Simulation summary

Crystal & Symmetry & Functional & Result \\
\hline
monoclinic BiBr$_3$ & #12 & r²SCAN+rVV10 & band gap pressure coefficient -115 meV/GPa; calculated hydrostatic deformation potential of the gap (dE_g/dlnV) 1.36 eV; calculated change in the smallest direct energy gap per unit volumetric strain 1.36 eV; bulk modulus 11.8 GPa \\
EuAl2Cl8 & P2/c & r²SCAN+rVV10 & band gap pressure coefficient -71.8 meV/GPa; calculated hydrostatic deformation potential of the gap (dE_g/dlnV) 0.98 eV; calculated change in the smallest direct energy gap per unit volumetric strain 0.96 eV; logarithmic derivative of the magnetic moment with respect to volume 0.00; bulk modulus 13.6 GPa \\
ilmenite-type ZnGeO$_3$ & #148 & r²SCAN & band gap pressure coefficient 41.9 meV/GPa; calculated hydrostatic deformation potential of the gap (dE_g/dlnV) -8.00 eV; calculated change in the smallest direct energy gap per unit volumetric strain -8.10 eV; bulk modulus 191 GPa \\
monoclinic C$_{14}$H$_{14}$O$_7$Zn & #4 & r²SCAN+rVV10 & band gap pressure coefficient -114 meV/GPa; calculated hydrostatic deformation potential of the gap (dE_g/dlnV) 1.93 eV; calculated change in the smallest direct energy gap per unit volumetric strain 1.93 eV; bulk modulus 16.9 GPa \\
monoclinic Cs$_2$Gd$_6$N$_2$Te$_7$ & #12 & r²SCAN+rVV10 & band gap pressure coefficient -69.7 meV/GPa; calculated hydrostatic deformation potential of the gap (dE_g/dlnV) 2.37 eV; calculated change in the smallest direct energy gap per unit volumetric strain 2.00 eV; logarithmic derivative of the magnetic moment with respect to volume 0.01; bulk modulus 34.0 GPa \\
orthorhombic SrCaSi & #62 & r²SCAN & band gap pressure coefficient -28.8 meV/GPa; calculated hydrostatic deformation potential of the gap (dE_g/dlnV) 1.07 eV; calculated change in the smallest direct energy gap per unit volumetric strain 1.10 eV; bulk modulus 37.1 GPa \\
orthorhombic ordered Ba$_{1.5}$Ca$_{1.5}$MoN$_4$ & #19 & r²SCAN & band gap pressure coefficient 23.6 meV/GPa; calculated hydrostatic deformation potential of the gap (dE_g/dlnV) -1.60 eV; calculated change in the smallest direct energy gap per unit volumetric strain -1.61 eV; bulk modulus 67.6 GPa \\
monoclinic AgCuCrF$_6$ & #15 & r²SCAN+U & band gap pressure coefficient -64.6 meV/GPa; calculated hydrostatic deformation potential of the gap (dE_g/dlnV) 2.87 eV; calculated change in the smallest direct energy gap per unit volumetric strain 2.86 eV; logarithmic derivative of the magnetic moment with respect to volume 0.07; bulk modulus 44.5 GPa \\
monoclinic BaSrSiO$_4$ & #11 & r²SCAN & band gap pressure coefficient 164 meV/GPa; calculated hydrostatic deformation potential of the gap (dE_g/dlnV) -8.28 eV; calculated change in the smallest direct energy gap per unit volumetric strain -8.71 eV; bulk modulus 50.6 GPa \\
MoSnHfO6 & P4_2nm & r²SCAN & band gap pressure coefficient -2.0 meV/GPa; calculated hydrostatic deformation potential of the gap (dE_g/dlnV) 0.45 eV; calculated change in the smallest direct energy gap per unit volumetric strain 0.37 eV; logarithmic derivative of the magnetic moment with respect to volume 0.18; bulk modulus 225 GPa \\
monoclinic C$_5$H$_4$N$_2$O$_5$Sr & #14 & r²SCAN+rVV10 & band gap pressure coefficient -55.6 meV/GPa; calculated hydrostatic deformation potential of the gap (dE_g/dlnV) 2.61 eV; calculated change in the smallest direct energy gap per unit volumetric strain 2.75 eV; bulk modulus 47.0 GPa \\
hexagonal RbMgCl$_3$ & #194 & r²SCAN+rVV10 & band gap pressure coefficient 171 meV/GPa; calculated hydrostatic deformation potential of the gap (dE_g/dlnV) -4.94 eV; calculated change in the smallest direct energy gap per unit volumetric strain -4.94 eV; bulk modulus 28.9 GPa \\